First-principles data

amorphous silicon-hydrogen (51 at.% Si and 49 at.% H, 1.983 g/cc) by r²SCAN+rVV10 (remark: a learned potential made the glass) -> vibrational entropy S_vib at room temperature 1.62 k_B per atom, ZPVE 136 meV per atom
a-Zr0.36Hf0.26Al0.23Y0.15O1.81 by r²SCAN+rVV10 (remark: a learned potential made the glass) -> vibrational entropy S_vib at room temperature 2.24 k_B per atom, ZPVE 71.4 meV per atom
a-Te0.39Se0.37Sb0.24 by r²SCAN+rVV10 (remark: a learned potential made the glass) -> vibrational entropy S_vib at room temperature 5.80 k_B per atom, ZPVE 19.2 meV per atom
a-Ge0.48Se0.32S0.2 by r²SCAN+rVV10 (remark: a learned potential made the glass) -> vibrational entropy S_vib at room temperature 4.49 k_B per atom, ZPVE 30.2 meV per atom